When Y2RhPt3In2 (space group P3m1) is calculated with r2SCAN, the ε″ (interband, 0.5 eV) is 95, the ε″ (interband, 0.75 eV) is 61, the ε″ (interband, 1 eV) is 36, the ε″ (interband, 1.25 eV) is 22, the ε″ (interband, 1.5 eV) is 19 and the ε″ (interband, 2 eV) is 15.
We ran r2SCAN on AcMgPtZn₂ (space group Imm2) and found that its ε″ (interband, 0.5 eV) is 77, its ε″ (interband, 0.75 eV) is 68, its ε″ (interband, 1 eV) is 46, its ε″ (interband, 1.25 eV) is 30, its ε″ (interband, 1.5 eV) is 22 and its ε″ (interband, 2 eV) is 9.4.